Calculated properties

According to r2SCAN, hexagonal HfMoSi (P-62m, no. 189) has a formation energy of -0.7 eV/atom.

At the r2SCAN level, rhombohedral CsAg2RhCl6 (R-3, no. 148) shows a formation energy of -1.1 eV/atom.